compound	symmetry	theory	result
TlIn4IBr4	Imm2	PET-MAD-S 1.6 (machine-learned potential)	unit-cell volume 747.6 Å³; number of atoms in the cell 20; volume per atom 37.38 Å³
PbB2Te4	I422, #97	PBEsol	unit-cell volume (14 atoms) 370.4 Å³; volume per atom 26.46 Å³
copper indium telluride (CuInTe2)	P3m1, #156	PBEsol	unit-cell volume (Z = 1) 118.3 Å³
Y2PdCu2	C2/m	r²SCAN	unit-cell volume (Z = 4) 400.4 Å³; volume per atom 20.02 Å³
Mg2HgZnTe4	Pmm2, #25	mBEEF	unit-cell volume 261.1 Å³; number of formula units Z 1
RbInS2	C2/c	LAK	unit-cell volume 1952 Å³; number of formula units Z 16
Er3NiAl3Ge2	P-62m, #189	r²SCAN	unit-cell volume 167.7 Å³; number of atoms in the cell 9; volume per atom 18.63 Å³
barite-type strontium sulfate	-	SCAN	unit-cell volume 302.9 Å³; number of atoms in the cell 24
orthorhombic SrIrO3	-	PBEsol	unit-cell volume 242.0 Å³; number of atoms in the cell 20
SrZn5P4	P-3m1	r²SCAN	unit-cell volume (10 atoms) 185.1 Å³; volume per atom 18.51 Å³
Ta3Al2C	P4132, #213	r²SCAN	unit-cell volume (Z = 4) 351.1 Å³
Mg4Zn2S3Te3	Cm, #8	PBEsol	unit-cell volume 626.4 Å³; number of formula units Z 2; volume per atom 26.10 Å³